- Au3In (Pmmn), element: Au: a learned potential, harmonic, on a structure that the potential relaxed and DFT didn't ω_upper/ω_lower of the lowest phonon gap (MLIP, 1 if none) 1, ZPE (MLIP) 16.4 meV/atom, vibrational contribution to the entropy at T = 298 K (ML potential) 195.2 J/(mol K), Au phonon band center (MLIP) 80 1/cm, rms displacement of Au along one axis at 298 K from a machine-learned potential 0.104 Å
- Cs2MgSnS4 (C2, #5): PET-MAD, harmonic (on a structure that the potential relaxed and DFT didn't) ω_upper/ω_lower of the lowest phonon gap (MLIP, 1 if none) 1.21, ZPE (MLIP) 30.8 meV/atom, vibrational contribution to the entropy at T = 298 K (ML potential) 322.4 J/(mol K), constant-volume heat capacity C_V at 298 K (MLIP, harmonic approximation) 184.8 J/(mol K)
- La3Au3Sb4 (I-43d, #220), element: Sb: a learned potential, harmonic, on a structure that the potential relaxed and DFT didn't ω_upper/ω_lower of the lowest phonon gap (MLIP, 1 if none) 1.09, ZPE (MLIP) 20.1 meV/atom, vibrational contribution to the entropy at T = 298 K (ML potential) 432 J/(mol K), Sb phonon band center (MLIP) 120 1/cm, rms displacement of Sb along one axis at 298 K from a machine-learned potential 0.079 Å
- Li17Sr2 (R-3m, #166), element: Sr: a learned potential, harmonic, on a structure that the potential relaxed and DFT didn't ω_upper/ω_lower of the lowest phonon gap (MLIP, 1 if none) 1.32, ZPE (MLIP) 37.2 meV/atom, vibrational contribution to the entropy at T = 298 K (ML potential) 562 J/(mol K), Sr phonon band center (MLIP) 67 1/cm, rms displacement of Sr along one axis at 298 K from a machine-learned potential 0.165 Å
- Sr4GeW2O12 (R-3): a learned potential, harmonic, on a structure that the potential relaxed and DFT didn't ω_upper/ω_lower of the lowest phonon gap (MLIP, 1 if none) 1.05, ZPE (MLIP) 64.0 meV/atom, vibrational contribution to the entropy at T = 298 K (ML potential) 410 J/(mol K)
- Na2HgSnS4 (I-42m): a learned potential, harmonic, on a structure that the potential relaxed and DFT didn't ω_upper/ω_lower of the lowest phonon gap (MLIP, 1 if none) 1.15, ZPE (MLIP) 34.6 meV/atom, vibrational contribution to the entropy at T = 298 K (ML potential) 280.0 J/(mol K)
- Zr2TiTc2 (I4mm): a learned potential, harmonic, on a structure that the potential relaxed and DFT didn't ω_upper/ω_lower of the lowest phonon gap (MLIP, 1 if none) 1, ZPE (MLIP) 31.4 meV/atom, vibrational contribution to the entropy at T = 298 K (ML potential) 160.0 J/(mol K)
- Zr6RuRhCu (I4cm, #108): PET-MAD, harmonic (on a structure that the potential relaxed and DFT didn't) ω_upper/ω_lower of the lowest phonon gap (MLIP, 1 if none) 1, ZPE (MLIP) 22.9 meV/atom, vibrational contribution to the entropy at T = 298 K (ML potential) 361.8 J/(mol K), constant-volume heat capacity C_V at 298 K (MLIP, harmonic approximation) 216.9 J/(mol K)
- Hf4ZrH5 (P42/m), element: H: a learned potential, harmonic, on a structure that the potential relaxed and DFT didn't ω_upper/ω_lower of the lowest phonon gap (MLIP, 1 if none) 5.44, ZPE (MLIP) 132.3 meV/atom, vibrational contribution to the entropy at T = 298 K (ML potential) 207 J/(mol K), H phonon band center (MLIP) 1302 1/cm, rms displacement of H along one axis at 298 K from a machine-learned potential 0.127 Å
- Ti2TaH2 (I4/mmm, #139), element: Ta: PET-OMAD, harmonic (on a structure that the potential relaxed and DFT didn't) ω_upper/ω_lower of the lowest phonon gap (MLIP, 1 if none) 3.56, ZPE (MLIP) 111.6 meV/atom, vibrational contribution to the entropy at T = 298 K (ML potential) 101.0 J/(mol K), constant-volume heat capacity C_V at 298 K (MLIP, harmonic approximation) 74.5 J/(mol K), Ta phonon band center (MLIP) 110 1/cm
- CsCu3Se2 (P-3m1, #164), element: Cu: PET-OMAD, harmonic (on a structure that the potential relaxed and DFT didn't) ω_upper/ω_lower of the lowest phonon gap (MLIP, 1 if none) 1.2, ZPE (MLIP) 23.2 meV/atom, vibrational contribution to the entropy at T = 298 K (ML potential) 267.0 J/(mol K), constant-volume heat capacity C_V at 298 K (MLIP, harmonic approximation) 143.4 J/(mol K), Cu phonon band center (MLIP) 133 1/cm, rms displacement of Cu along one axis at 298 K from a machine-learned potential 0.163 Å
- Na2Pb5Sn (P4/mmm): PET-OMAD, harmonic (on a structure that the potential relaxed and DFT didn't) ω_upper/ω_lower of the lowest phonon gap (MLIP, 1 if none) 1.63, ZPE (MLIP) 13.8 meV/atom, vibrational contribution to the entropy at T = 298 K (ML potential) 433.6 J/(mol K), constant-volume heat capacity C_V at 298 K (MLIP, harmonic approximation) 196.8 J/(mol K)